Calculated properties

crystal & space group & theory & result \\
\hline
Rb2Sn(OH)6 & R-3 & r²SCAN+rVV10 & volume of the unit cell (hexagonal axes) 496.8 Å³; number of atoms in the cell 45 \\
Cr2MoNb2N5 & P1 & PET-OMat-S (machine-learned potential) & volume of the unit cell 198.5 Å³; number of formula units Z 2 \\